First-principles data

compound & symmetry & method & result & expt. \\
\hline
arsenic(III) sulfide (As2S3) & Pmn2_1, no. 31 & r2SCAN+rVV10 & shear modulus 8 GPa; Young's modulus 20 GPa & As2S3 (amorphous): shear modulus 6 GPa; As2S3 (amorphous, glass): Young's modulus 16 GPa \\
α-potassium lutetium tungstate & - & r2SCAN & shear modulus 36.8 GPa; Young's modulus 98.9 GPa; Poisson ratio 0.34; density 7.64 g/cm³; hydrostatic bulk modulus 103 GPa; universal anisotropy index 4.0 & - \\
Ni3Se4O10Cl2 & C2/m, no. 12 & r2SCAN+U & shear modulus 29 GPa; Young's modulus 73 GPa & - \\
RhPd2 & I4/mmm & r2SCAN & shear modulus 89.1 GPa; Young's modulus 233 GPa; Poisson ratio 0.31; density 11.9 g/cm³; hydrostatic bulk modulus 200 GPa; universal anisotropy index 0.52 & - \\
copper scandium selenide (CuScSe2) & C2/m, no. 12 & r2SCAN & shear modulus 33.9 GPa; Young's modulus 86.0 GPa; Poisson ratio 0.27; density 5.33 g/cm³; hydrostatic bulk modulus 60.7 GPa; universal anisotropy index 0.37 & CuScSe2 (trigonal, P-3): density 5.39 g/cm³ (X-ray) \\
cadmium iridium oxide (Cd3IrO6) & Ia-3, no. 206 & r2SCAN & shear modulus 45 GPa; Young's modulus 121 GPa & - \\
HfTa2N4H2 & P-3m1 & PBEsol & shear modulus 84.4 GPa; Young's modulus 201 GPa & - \\
Li2CuPO4 & Pmn2_1, no. 31 & r2SCAN+U & shear modulus 42 GPa; Young's modulus 108 GPa & - \\
MgZr2TiC & P4/mmm & r2SCAN & shear modulus 89.0 GPa; Young's modulus 216 GPa; Poisson ratio 0.21; density 4.91 g/cm³; hydrostatic bulk modulus 126 GPa; universal anisotropy index 0.14 & - \\
La2MoO6 & P-3 & r2SCAN & shear modulus 60 GPa; Young's modulus 157 GPa & - \\
La-Ni-Ir compound La4NiIr3 & Pmm2, no. 25 & r2SCAN & shear modulus 21.6 GPa; Young's modulus 59.4 GPa; Poisson ratio 0.38; density 10.4 g/cm³; hydrostatic bulk modulus 79.5 GPa; universal anisotropy index 0.47 & - \\
sodium iron oxide (Na2Fe3O6) & C2/m, no. 12 & r2SCAN+U+rVV10 & shear modulus 57 GPa; Young's modulus 144 GPa & - \\
Ba8Hf7TiO24 & Pm-3m & r2SCAN & shear modulus 110 GPa; Young's modulus 272 GPa & - \\
Dy-Cr-Al compound DyCr4Al8 & I4/mmm, no. 139 & r2SCAN & shear modulus 87 GPa; Young's modulus 201 GPa & - \\
La-Rh-Pt compound La4Rh3Pt & Pmm2, no. 25 & r2SCAN & shear modulus 20.5 GPa; Young's modulus 56.7 GPa; Poisson ratio 0.39; density 9.15 g/cm³; hydrostatic bulk modulus 82.1 GPa; universal anisotropy index 0.80 & - \\
Ba-Sn compound Ba3Sn2 & P4_32_12, no. 96 & r2SCAN & shear modulus 16 GPa; Young's modulus 41 GPa & - \\
Nb-Mo-Sn compound Nb2MoSn & P4_2/mmc, no. 131 & r2SCAN & shear modulus 85.2 GPa; Young's modulus 222 GPa; Poisson ratio 0.31; density 9.32 g/cm³; hydrostatic bulk modulus 191 GPa; universal anisotropy index 0.39 & - \\
InSiTe3 & P-31m, no. 162 & r2SCAN+rVV10 & shear modulus 15.9 GPa; Young's modulus 39.9 GPa; Poisson ratio 0.26; density 5.58 g/cm³; hydrostatic bulk modulus 23.0 GPa; universal anisotropy index 2.5 & - \\
Li17Mg5Pd7Ge7Te4 & R3m, no. 160 & r2SCAN+rVV10 & shear modulus 29 GPa; Young's modulus 75 GPa & - \\
Y-Ni-Cu compound YNi2Cu & R-3m, no. 166 & r2SCAN & shear modulus 50.7 GPa; Young's modulus 135 GPa; Poisson ratio 0.33; density 7.73 g/cm³; hydrostatic bulk modulus 135 GPa; universal anisotropy index 0.20 & - \\
hexagonal boron nitride & - & r2SCAN+rVV10 & shear modulus 97.6 GPa; Young's modulus 239 GPa; Poisson ratio 0.22; density 2.31 g/cm³; hydrostatic bulk modulus 34.5 GPa; universal anisotropy index 104 & Young's modulus 84 GPa (hexagonal, ceramic), Poisson's ratio 0.23 (hexagonal), density 2.3 g/cm³ (hexagonal, theoretical full density), bulk modulus 36 GPa (h-BN); BN (cubic (c-BN), F-43m): shear modulus 405 GPa \\
Ge3TeSe2 & P3m1, no. 156 & r2SCAN+rVV10 & shear modulus 27.3 GPa; Young's modulus 66.8 GPa; Poisson ratio 0.22; density 5.75 g/cm³; hydrostatic bulk modulus 35.3 GPa; universal anisotropy index 3.2 & - \\
titanium iridium sulfide (Ti4IrS8) & C2/m, no. 12 & r2SCAN & shear modulus 55.4 GPa; Young's modulus 137 GPa; Poisson ratio 0.23; density 4.64 g/cm³; hydrostatic bulk modulus 85.1 GPa; universal anisotropy index 0.12 & - \\
titanium germanide (Ti3Ge2) & P4/mbm, no. 127 & r2SCAN & shear modulus 92 GPa; Young's modulus 225 GPa & - \\